We ran r²SCAN+rVV10 on 1L-molybdenum ditelluride/1L-ZrSeS and found that its areal binding energy is 15.7 meV/Å², its interlayer distance is 3.55 angstrom and its potential step due to the interface dipole is -0.194 eV.
We ran r²SCAN+rVV10 on WTeSe on WS2 and found that its areal binding energy is 17.75 meV/Å², its interlayer distance is 3.474 angstrom and its potential step due to the interface dipole is -0.008 eV.
We ran r²SCAN+rVV10 on 1L-tungsten sulfoselenide/1L-WSeTe and found that its areal binding energy is 17.94 meV/Å², its interlayer distance is 3.67 angstrom and its potential step due to the interface dipole is 0.117 eV.
We ran r²SCAN+rVV10 on 1L-PtTeSe/1L-tin monosulfide and found that its areal binding energy is 21.9 meV/Å², its interlayer distance is 3.14 angstrom and its potential step due to the interface dipole is 0.479 eV.
When 1L-HfSeS/1L-tungsten disulfide is calculated with r²SCAN+rVV10, the areal binding energy is 15.70 meV/Å², the interlayer distance is 3.357 angstrom and the potential step due to the interface dipole is 0.018 eV.
When WSSe on PtSe2 is calculated with r²SCAN+rVV10, the areal binding energy is 16.18 meV/Å², the interlayer distance is 3.521 angstrom and the potential step due to the interface dipole is -0.104 eV.
When 1L-cadmium iodide/1L-gallium selenide is calculated with r²SCAN+rVV10, the areal binding energy is 10.41 meV/Å², the interlayer distance is 3.717 angstrom and the potential step due to the interface dipole is -0.032 eV.
We ran r²SCAN+rVV10 on 1L-magnesium iodide/1L-hafnium nitride chloride and found that its areal binding energy is 10.5 meV/Å², its interlayer distance is 3.55 angstrom and its potential step due to the interface dipole is 0.0349 eV.
We ran r²SCAN+rVV10 on 1L-magnesium thioaluminate/1L-In2Se3-tet and found that its areal binding energy is 11.7 meV/Å², its interlayer distance is 3.57 angstrom and its potential step due to the interface dipole is -0.0572 eV.
We ran r²SCAN+rVV10 on 1L-indium monoselenide/1L-Mo0.5W0.5S2 and found that its areal binding energy is 14.42 meV/Å², its interlayer distance is 3.454 angstrom and its potential step due to the interface dipole is 0.015 eV.
We ran r²SCAN+rVV10 on 1L-MoSeTe/1L-WSSe and found that its areal binding energy is 17.61 meV/Å², its interlayer distance is 3.779 angstrom and its potential step due to the interface dipole is -0.039 eV.